Compound & Space group & System & Functional & Remark & Result \\
\hline
Bi1 Ge1 Te3 & P-31m, trigonal & hole-type charge carriers & HSE06+SOC & - & thermopower at 900 K for a doping level of 1e+18 cm⁻³ -51 μV K⁻¹; thermopower at 900 K for a doping level of 1e+19 cm⁻³ 90 μV K⁻¹; thermopower at 900 K for a doping level of 1e+20 cm⁻³ 215 μV K⁻¹; thermopower at 900 K for a doping level of 1e+21 cm⁻³ 87 μV K⁻¹ \\
LaInGeS4 & P21 & holes & HSE06+SOC & - & thermopower at 900 K for a doping level of 1e+18 cm⁻³ 666 μV K⁻¹; thermopower at 900 K for a doping level of 1e+19 cm⁻³ 468 μV K⁻¹; thermopower at 900 K for a doping level of 1e+20 cm⁻³ 272 μV K⁻¹; thermopower at 900 K for a doping level of 1e+21 cm⁻³ 100 μV K⁻¹ \\
Ca1 F7 P1 & P-1, triclinic & electron carriers & r2SCAN+SOC & - & thermopower at 900 K for a doping level of 1e+18 cm⁻³ -584 μV K⁻¹; thermopower at 900 K for a doping level of 1e+19 cm⁻³ -387 μV K⁻¹; thermopower at 900 K for a doping level of 1e+20 cm⁻³ -198 μV K⁻¹; thermopower at 900 K for a doping level of 1e+21 cm⁻³ -59 μV K⁻¹ \\
AgBO2 & I-42d & electrons & r2SCAN+SOC & - & thermopower at 900 K for a doping level of 1e+18 cm⁻³ -545 μV K⁻¹; thermopower at 900 K for a doping level of 1e+19 cm⁻³ -348 μV K⁻¹; thermopower at 900 K for a doping level of 1e+20 cm⁻³ -165 μV K⁻¹ \\
La4Ga2O9 cuspidine & - & electron carriers & r2SCAN+SOC & - & thermopower at 900 K for a doping level of 1e+18 cm⁻³ -561 μV K⁻¹; thermopower at 900 K for a doping level of 1e+19 cm⁻³ -364 μV K⁻¹; thermopower at 900 K for a doping level of 1e+20 cm⁻³ -178 μV K⁻¹; thermopower at 900 K for a doping level of 1e+21 cm⁻³ -25 μV K⁻¹ \\
silver indium tungstate (AgInW2O8) & P2/c, monoclinic & electron carriers & HSE06+SOC & - & thermopower at 900 K for a doping level of 1e+18 cm⁻³ -815 μV K⁻¹; thermopower at 900 K for a doping level of 1e+19 cm⁻³ -616 μV K⁻¹; thermopower at 900 K for a doping level of 1e+20 cm⁻³ -418 μV K⁻¹; thermopower at 900 K for a doping level of 1e+21 cm⁻³ -218 μV K⁻¹ \\
alpha-yttrium disilicate & - & electron carriers & HSE06+SOC & - & thermopower at 900 K for a doping level of 1e+18 cm⁻³ -575 μV K⁻¹; thermopower at 900 K for a doping level of 1e+19 cm⁻³ -378 μV K⁻¹; thermopower at 900 K for a doping level of 1e+20 cm⁻³ -190 μV K⁻¹; thermopower at 900 K for a doping level of 1e+21 cm⁻³ -52 μV K⁻¹ \\
Ba4 O1 P2 & Cmce, orthorhombic & electron carriers & r2SCAN+SOC & - & thermopower at 900 K for a doping level of 1e+18 cm⁻³ -562 μV K⁻¹; thermopower at 900 K for a doping level of 1e+19 cm⁻³ -368 μV K⁻¹; thermopower at 900 K for a doping level of 1e+20 cm⁻³ -184 μV K⁻¹; thermopower at 900 K for a doping level of 1e+21 cm⁻³ -80 μV K⁻¹ \\
Sr3Ga2N4 & Pnna & electrons & HSE06+SOC & - & thermopower at 900 K for a doping level of 1e+18 cm⁻³ -472 μV K⁻¹; thermopower at 900 K for a doping level of 1e+19 cm⁻³ -278 μV K⁻¹; thermopower at 900 K for a doping level of 1e+20 cm⁻³ -111 μV K⁻¹ \\
kesterite-type Cu2ZnGeTe4 & - & hole-type charge carriers & r2SCAN+SOC & The undoped crystal's own electrons and holes change the coefficient by 10 μV/K or more up to 10²⁰ per cm³ at 300 K, up to 10²⁰ at 600 K and up to 10²⁰ at 900 K, and the second set's often at heavier doping and lower temperature too. Those values, of which some even have their sign reversed, hang on the overlap, and on giving electrons and holes the same relaxation time. r2SCAN can close a real gap. HSE06 gives these bands a gap of 0.37 eV & thermopower at 900 K for a doping level of 1e+18 cm⁻³ -4 μV K⁻¹; thermopower at 900 K for a doping level of 1e+19 cm⁻³ 4 μV K⁻¹; thermopower at 900 K for a doping level of 1e+20 cm⁻³ 74 μV K⁻¹; thermopower at 900 K for a doping level of 1e+21 cm⁻³ 93 μV K⁻¹ \\
As1 Bi3 O7 & R3m, rhombohedral & electron carriers & r2SCAN+SOC & - & thermopower at 900 K for a doping level of 1e+18 cm⁻³ -733 μV K⁻¹; thermopower at 900 K for a doping level of 1e+19 cm⁻³ -535 μV K⁻¹; thermopower at 900 K for a doping level of 1e+20 cm⁻³ -337 μV K⁻¹; thermopower at 900 K for a doping level of 1e+21 cm⁻³ -141 μV K⁻¹ \\
β-lanthanum scandium borate & - & hole-type charge carriers & r2SCAN+SOC & - & thermopower at 900 K for a doping level of 1e+18 cm⁻³ 722 μV K⁻¹; thermopower at 900 K for a doping level of 1e+19 cm⁻³ 524 μV K⁻¹; thermopower at 900 K for a doping level of 1e+20 cm⁻³ 327 μV K⁻¹; thermopower at 900 K for a doping level of 1e+21 cm⁻³ 143 μV K⁻¹ \\